According to r2SCAN meta-GGA, LaSBr (Pnma) has a volume of the conventional unit cell (12 atoms) of 319.9 Å³.
According to SevenNet-0 (machine-learned potential), Al4PAs2Sb (Cm, #8) has a unit cell volume of 385.4 Å³ and a number of formula units Z of 2.
At the DFT (PBEsol) level, PbSi3CGe3 (Pmm2) shows a cell volume V (Z = 1) of 156.2 Å³.
According to DFT (PBEsol), GaBP2 (R3m) has a unit cell volume (hexagonal axes) of 187.5 Å³ and a number of formula units Z of 3.
According to r2SCAN meta-GGA, Li3SbS4 (lithium tetrathioantimonate) (I-42m, #121) has a unit cell volume of 348.8 Å³, a number of atoms in the cell of 16 and a volume per atom of 21.80 Å³.
According to HSE12s+SOC, LaAg3Al2 (P6/mmm) has a cell volume (6 atoms) of 123.7 Å³.
According to r2SCAN meta-GGA, Mg4PdGa2 (Cmmm, #65) has a conventional cell volume of 262.9 Å³, a number of formula units Z of 2 and a volume per atom of 18.78 Å³.
At the PET-OMat-S (machine-learned potential) level, Ag4Ti2S2Te3Se (P1, #1) shows a unit cell volume of 330.7 Å³ and a number of atoms in the cell of 12.
According to PET-OMAD-S (machine-learned potential), Pd2Te3 (R-3) has a cell volume V (hexagonal axes, Z = 6) of 703.8 Å³ and a volume per atom of 23.46 Å³.
At the DFT (PBEsol) level, Al7PAs5Sb (R3m, #160) shows a volume of the conventional unit cell (hexagonal axes, Z = 3) of 983.1 Å³ and a volume per atom of 23.41 Å³.
According to HSE06 hybrid DFT, Pb2Zn6Se4Te3S (Fmm2, #42) has a volume of the conventional unit cell of 1806 Å³ and a number of formula units Z of 4.
According to HISS, Ti2TaNbCo2Al10 (I4/mmm) has a cell volume of 472.3 Å³, a number of formula units Z of 2 and a volume per atom of 14.76 Å³.
According to DFT-LDA, Ti2NiAu (P4mm, #99) has a unit cell volume (Z = 1) of 57.36 Å³.
At the DFT (PBE) level, Ba3Ti2SnO9 (Amm2, #38) shows a unit-cell volume of 411.5 Å³ and a number of atoms in the cell of 30.
According to DFT (PBE), La4Ni3Zn5 (Pm, #6) has a conventional cell volume (Z = 1) of 246.7 Å³.
At the LAK level, TaPdCuIn (F-43m) shows a cell volume V of 271.5 Å³ and a number of formula units Z of 4.
At the r2SCAN+rVV10 level, KAgOsBr6 (P312, #149) shows a unit-cell volume of 284.6 Å³, a number of atoms in the cell of 9 and a volume per atom of 31.62 Å³.
According to PET-OMAD-S (machine-learned potential), SnSi4Ge5 (I-4m2) has a unit cell volume of 450.4 Å³ and a number of atoms in the cell of 20.
At the MACE-MPA-0 (machine-learned potential) level, Na2TaNbO6 (R3) shows a unit cell volume (hexagonal axes) of 372.2 Å³ and a number of formula units Z of 3.
According to DFT (PBEsol), V9Mo2 (C2/m) has a unit cell volume of 295.4 Å³ and a number of formula units Z of 2.
According to r2SCAN meta-GGA, BaLaCuO2(BO3) (P4bm, #100) has a volume of the conventional unit cell (18 atoms) of 233.5 Å³.
According to r2SCAN meta-GGA, Zr2Pd2N (P-3m1, #164) has a volume of the conventional unit cell of 79.05 Å³ and a number of formula units Z of 1.
According to r2SCAN+D4, Li4Ag19GaBr24 (P3m1, #156) has a unit-cell volume (Z = 1) of 1348 Å³.
According to SevenNet-l3i5+D3(BJ) (machine-learned potential), YScN2 (C2/m, #12) has a cell volume of 310.3 Å³ and a number of formula units Z of 6.
According to r2SCAN meta-GGA, Nb7Te6 (P-1, #2) has a unit cell volume of 1239 Å³ and a number of formula units Z of 4.
According to r2SCAN meta-GGA, AgNbS2 (P6_3/mmc, #194) has a unit cell volume (8 atoms) of 153.0 Å³.
At the DFT (PBEsol) level, SnGePbSi5 (Cm) shows a unit-cell volume of 383.7 Å³ and a number of atoms in the cell of 16.
According to DFT (PBE), HfCrC (Pnma) has a cell volume (Z = 4) of 160.4 Å³.
At the rev-vdW-DF2 level, BS (P-3m1) shows a cell volume V of 55.49 Å³, a number of formula units Z of 2 and a volume per atom of 13.87 Å³.
According to SevenNet-0 (machine-learned potential), GdYBi (I4/mmm, #139) has a conventional cell volume (12 atoms) of 363.4 Å³ and a volume per atom of 30.29 Å³.
According to DFT (PBEsol), Ti5VAu2 (P-4m2, #115) has a cell volume of 124.9 Å³ and a number of formula units Z of 1.
According to SG4, In2BSb3 (P3m1, #156) has a cell volume (12 atoms) of 343.0 Å³.